Computed values

DFT-r2SCAN gives Mg3 Rh4 W1 (I4/mmm, tetragonal) an unscreened Drude plasma energy of 2.82 eV, a lowest bare plasma energy over all polarisations of 2.61 eV, a lowest plasmon energy of 15.53 eV, a solar energy absorption of an opaque layer of 43 %, a VLT (10 nm film) of 20 % and a hyperbolic window width of 0.00 eV.